{"formula": "Nb4GaGeC2", "sg": "P-6m2", "xc": "DFT (r2SCAN)", "states at the Fermi level [per eV per atom]": 0.34}
{"formula": "Sr3Fe2IrO9", "sg": "P-3m1", "xc": "DFT (r2SCAN)", "Curie Weiss temperature [K]": -936}